First-principles data

Formula & Symmetry & Theory & Result \\
\hline
Sr2HfSnO6 & Fm-3m & r2SCAN + SOC & VB split-off energy 0.018 eV; valence-band spin-splitting energy 0.00 meV; valence-band spin-splitting strength α_v 0.00 eV Å; spin-orbit-induced spin splitting in the conduction band 0.00 meV; conduction-band spin-splitting coefficient α 0.00 eV Å \\
InAlSb2 & P-4m2 & r2SCAN + SOC & VB split-off energy 0.69 eV; valence-band spin-splitting energy 0.00 meV; spin-orbit-induced spin splitting in the conduction band 5 meV; conduction-band spin-splitting coefficient α 0.40 eV Å \\
Na2LiBr3 & Immm & r2SCAN + SOC & VB split-off energy 0.50 eV; valence-band spin-splitting energy 0.00 meV; valence-band spin-splitting strength α_v 0.00 eV Å; spin-orbit-induced spin splitting in the conduction band 0.00 meV; conduction-band spin-splitting coefficient α 0.00 eV Å \\
NaZn2AlSe4 & I-42m & r2SCAN + SOC & VB split-off energy 0.37 eV; valence-band spin-splitting energy 4 meV; valence-band spin-splitting strength α_v 0.14 eV Å; spin-orbit-induced spin splitting in the conduction band 0.00 meV \\
NaAu3ZrSe4 & P-43m & r2SCAN + SOC & VB split-off energy 0.086 eV; valence-band spin-splitting energy 0.00 meV; spin-orbit-induced spin splitting in the conduction band 0.00 meV \\
Cd4TeSe3 & Pmm2 & r2SCAN + SOC & VB split-off energy 0.50 eV; valence-band spin-splitting energy 0.00 meV; valence-band spin-splitting strength α_v 0.11 eV Å; spin-orbit-induced spin splitting in the conduction band 0.00 meV \\